Computed values

DFT (LDA) run on Rb2TeO4 (rubidium tellurate) in I-42m, tetragonal finished: conduction-band effective mass = 0.72 m0
r²SCAN+rVV10 run on PbTmInCl6 in P-31c, trigonal finished: conduction-band effective mass = 1.30 m0
r²SCAN+rVV10 run on RbAgYCl5 in C2/c finished: conduction-band effective mass = 0.72 m0
r²SCAN+rVV10 run on ordered Cs1.5Rb0.5CuAs in Pm, monoclinic finished: conduction-band effective mass = 0.42 m0
r²SCAN+rVV10 run on TlPuSe4 in P4/nbm, tetragonal finished: conduction-band effective mass = 1.50 m0
r²SCAN+rVV10 run on ScSbS2F2 in Pmn21, orthorhombic finished: conduction-band effective mass = 1.22 m0
DFT (LDA) run on CaPb2O5 in P-1, triclinic finished: conduction-band effective mass = 0.31 m0
r²SCAN+rVV10 run on C6H4MoN6O8Zn2 in I-42m, tetragonal finished: conduction-band effective mass = 22.00 m0